Calculated properties

15R-ZnS [R3m]
functional: Stillinger-Weber (force field)
cell volume (hexagonal axes, 30 atoms): 592.4 Å³